Calculated properties

According to r2SCAN+DMFT at 300 K with a fixed double counting, D03 Fe3Ga in Fm-3m (double counting: fixed, bands: r2scan, kelvin: 300) has a share of the density of states projected onto magnetic ions at the poorer gap edge in dynamical mean-field theory (0 if there is no gap or a wide band sets it) of 0.00 %.
At the PBEsol+DMFT at 600 K with a fixed double counting level, Ti$_{6}$MnAs in Pm-3, #200 (double counting: fixed, bands: pbesol, kelvin: 600) shows a share of the density of states projected onto magnetic ions at the poorer gap edge in dynamical mean-field theory (0 if there is no gap or a wide band sets it) of 0.00 %.
According to r2SCAN+DMFT at 600 K with a fixed double counting, Zr$_{4}$CoPd$_{4}$Pb$_{4}$ in P-42m, #111 (double counting: fixed, bands: r2scan, kelvin: 600) has a share of the density of states projected onto magnetic ions at the poorer gap edge in dynamical mean-field theory (0 if there is no gap or a wide band sets it) of 0.00 %.
At the r2SCAN+DMFT at 600 K with a fixed double counting level, MnS$_{2}$ in P4$_{2}$/nmc, #137 (double counting: fixed, bands: r2scan, kelvin: 600) shows a share of the density of states projected onto magnetic ions at the poorer gap edge in dynamical mean-field theory (0 if there is no gap or a wide band sets it) of 0.00 %.
At the r2SCAN+DMFT at 600 K level, CuNi$_{3}$O$_{6}$ in Cmmm, #65 shows a share of the density of states projected onto magnetic ions at the poorer gap edge in dynamical mean-field theory (0 if there is no gap or a wide band sets it) of 0.00 %.
At the r2SCAN+DMFT at 600 K with a fixed double counting level, TiFe in Pm-3m, #221 (double counting: fixed, bands: r2scan, kelvin: 600) shows a share of the density of states projected onto magnetic ions at the poorer gap edge in dynamical mean-field theory (0 if there is no gap or a wide band sets it) of 0.00 %.
According to PBEsol+DMFT at 600 K with a fixed double counting, LiFeRh$_{4}$Al$_{6}$ in P-3m1, #164 (double counting: fixed, bands: pbesol, kelvin: 600) has a share of the density of states projected onto magnetic ions at the poorer gap edge in dynamical mean-field theory (0 if there is no gap or a wide band sets it) of 0.00 %.
According to r2SCAN+DMFT at 600 K with a fixed double counting, TaMnCo$_{4}$ in F-43m, #216 has a share of the density of states projected onto magnetic ions at the poorer gap edge in dynamical mean-field theory (0 if there is no gap or a wide band sets it) of 0.00 %.
At the PBEsol+DMFT at 600 K with a fixed double counting level, TaMoMn4 in F-43m (double counting: fixed, bands: pbesol, kelvin: 600) shows a share of the density of states projected onto magnetic ions at the poorer gap edge in dynamical mean-field theory (0 if there is no gap or a wide band sets it) of 0.00 %.
According to PBEsol+DMFT at 600 K with U = 4.7 eV and J = 0.1 eV, Nb$_{3}$TcO$_{10}$ in I4/mmm, #139 (u: 4.7, j: 0.1, double counting: following, bands: pbesol, kelvin: 600) has a share of the density of states projected onto magnetic ions at the poorer gap edge in dynamical mean-field theory (0 if there is no gap or a wide band sets it) of 0.00 %.
At the PBEsol+DMFT at 600 K with a fixed double counting level, Cr$_{3}$Ru$_{4}$Zn in Im-3m, #229 (double counting: fixed, bands: pbesol, kelvin: 600) shows a share of the density of states projected onto magnetic ions at the poorer gap edge in dynamical mean-field theory (0 if there is no gap or a wide band sets it) of 0.00 %.
According to PBEsol+DMFT at 600 K with a fixed double counting, NaV$_{4}$S$_{8}$ in Cm, #8 (double counting: fixed, bands: pbesol, kelvin: 600) has a share of the density of states projected onto magnetic ions at the poorer gap edge in dynamical mean-field theory (0 if there is no gap or a wide band sets it) of 0.00 %.